Computed values

## BaAuSn (Imm2)
r²SCAN results
Au–Sn nearest-neighbor distance: 2.88 Å
Ba–Au nearest-neighbor distance: 3.41 Å
Ba–Sn nearest-neighbor distance: 3.44 Å

## sodium cobalt fluoride (Na₂Co₂F₇) (C2/m)
r2SCAN+U results
mh* (∥ b): 34 m0

## yttrium ruthenium telluride (Y₆RuTe₅) (C2/m)
r2SCAN+rVV10 results
electron occupation of the 4d subshell per yttrium atom: 2.0
mean energy of the filled yttrium 4d states measured from the Fermi level: -2.89 eV
electron occupation of the 4d subshell per ruthenium atom: 7.4
mean energy of the filled ruthenium 4d states measured from the Fermi level: -2.24 eV
electron occupation of the 5s subshell per tellurium atom: 1.7
mean energy of the filled tellurium 5s states measured from the Fermi level: -12.37 eV

## SrZrF6 (Fm-3m), on the lattice of SrTiF6
HSE06 results
calculated direct band gap: 9.612 eV

## sodium hafnium fluoride (Na₂HfF₆) (P6̄2m)
PBEsol results
remark: doubtful: two programs disagree under PBEsol
harmonic mean of the directional hole effective masses: 5.646 m0

## rock-salt ClLi
r²SCAN results
effective mass of electrons: 0.48 m0

## sodium barium cerium bromide (Na₂BaCeBr₈) (P2/m)
r2SCAN+rVV10 results
V/N: 35.0 Å3/atom

## neodymium scandium germanide (Nd₃Sc₂Ge₃) (P6₃/mcm)
PBEsol results
remark: 4f levels left out
calculated band gap: 0.00 eV